First-principles data

N1 Os1 Re3 (P6₃mc, no. 186) was studied in DFT-r2SCAN, where its density equals 20.11 g cm⁻³, its energy above the convex hull of competing phases equals 12 meV/atom, its cohesive energy per atom equals 7.19 eV per atom and its DOS(E_F) equals 0.36 per eV per atom.
F5 Fe1 Pb1 (C2/c, no. 15) was studied in r2SCAN+U, where its density equals 5.31 g cm⁻³ and its energy above the convex hull of competing phases equals 35 meV/atom.
Within optB86b-vdW, Cl4 K3 Tl1 (Pm3̄m, no. 221) is found to have a density of 3.09 g cm⁻³ and an energy above the convex hull of competing phases of 2 meV/atom.
CoOsO4 (I-4) was studied in DFT-PBE, where its density equals 4.37 g cm⁻³, its energy above the convex hull of competing phases equals 163 meV/atom, its cohesive energy per atom equals 5.15 eV per atom and its DOS(E_F) equals 0.33 per eV per atom.
Be1 K2 Sn1 Te4 (I4̄2m, no. 121) was studied in DFT-r2SCAN, where its density equals 4.55 g cm⁻³, its energy above the convex hull of competing phases equals 29 meV/atom and its cohesive energy per atom equals 2.95 eV per atom.
TaPdSi (Pnma) was studied in DFT-r2SCAN, where its density equals 11.70 g cm⁻³, its energy above the convex hull of competing phases equals 35 meV/atom, its cohesive energy per atom equals 6.20 eV per atom and its DOS(E_F) equals 0.52 per eV per atom.
Within DFT-r2SCAN, Li2 O3 Pb1 (C2/m, no. 12) is found to have a density of 6.88 g cm⁻³, an energy above the convex hull of competing phases of 9 meV/atom and a cohesive energy per atom of 3.99 eV per atom.
B3 Be2 Ni2 (C2/c, no. 15) was studied in DFT-PBE, where its density equals 5.21 g cm⁻³, its cohesive energy per atom equals 5.19 eV per atom and its DOS(E_F) equals 0.21 per eV per atom.
Bi2CdSe4 (Fd-3m) was studied in r2SCAN+rVV10, where its density equals 6.68 g cm⁻³, its energy above the convex hull of competing phases equals 45 meV/atom and its cohesive energy per atom equals 2.94 eV per atom.
When RbF (Fm-3m) is measured, the cohesive energy is 3.72 eV per atom (heats of formation). When RbF (rock salt, Fm-3m) is measured, the density is 3.843 g/cm³ (polycrystal). RbF (P63/mmc) was studied in DFT-r2SCAN, where its density equals 3.89 g cm⁻³, its energy above the convex hull of competing phases equals 11 meV/atom and its cohesive energy per atom equals 3.67 eV per atom.
Ca1 Pb2 Tl2 (C2/m, no. 12) was studied in r2SCAN+rVV10, where its density equals 9.88 g cm⁻³, its cohesive energy per atom equals 2.88 eV per atom and its DOS(E_F) equals 0.457 per eV per atom.
Within DFT-r2SCAN, Cu4 Ga1 La1 (Cmmm, no. 65) is found to have a density of 7.95 g cm⁻³, an energy above the convex hull of competing phases of 8 meV/atom, a cohesive energy per atom of 4.00 eV per atom and a DOS(E_F) of 0.49 per eV per atom.
Mo1 Sn2 (P6₂22, no. 180) was studied in DFT-r2SCAN, where its density equals 8.86 g cm⁻³, its energy above the convex hull of competing phases equals 61 meV/atom, its cohesive energy per atom equals 3.99 eV per atom and its DOS(E_F) equals 0.40 per eV per atom.
Within DFT-r2SCAN, Heusler ScNi₂Sn is found to have a density of 7.80 g cm⁻³, a cohesive energy per atom of 4.68 eV per atom and a DOS(E_F) of 0.57 per eV per atom.
Within r2SCAN+rVV10, RbPbBr3 (R-3) is found to have a density of 4.41 g cm⁻³, an energy above the convex hull of competing phases of 52 meV/atom and a cohesive energy per atom of 3.08 eV per atom.
B2 Co1 O4 (I4̄, no. 82) was studied in DFT-r2SCAN, where its density equals 4.11 g cm⁻³, its energy above the convex hull of competing phases equals 54 meV/atom and its cohesive energy per atom equals 6.21 eV per atom.